r²SCANh predicts that SrAg2SiS4 (#23) has a magnetic moment of 0.00 μB per formula unit. r²SCAN+rVV10 gives Sr(OH)2·H2O (#44) a magnetic moment of 0.00 μB per formula unit. HSE06 gives Hf3GeO8 (#121) a magnetic moment of 0.00 μB per formula unit. r²SCAN+U predicts that Cu5Mg4Te3O18 (#15) has a magnetic moment of 0.00 μB per formula unit. r2SCAN gives Mn4Co5Ga (#123) a magnetic moment of 0.00 μB per formula unit. r2SCAN gives Mg5ZrTa2N8 (#2) a magnetic moment of 0.00 μB per formula unit. PBEsol gives Li2CoSnS4 (Fmm2) a magnetic moment of 0.00 μB per formula unit. r2SCAN gives Sr2Ni3Te2O12 (R3) (remark: the magnetic order is undecided) a magnetic moment of 0.00 μB per formula unit. r2SCAN predicts that Mg2MnRuN4 (#74) has a magnetic moment of 1.07 μB per formula unit. r2SCAN gives FeI3 (#193) (remark: other calculations of this phase find no net moment) a magnetic moment of 4.67 μB per formula unit. r²SCAN+U predicts that K2CuV2O7 (P-421m) (remark: the magnetic order is undecided) has a magnetic moment of 1.00 μB per formula unit. r²SCAN+rVV10 gives chalcopyrite TlAgSe2 (#122) a magnetic moment of 0.00 μB per formula unit.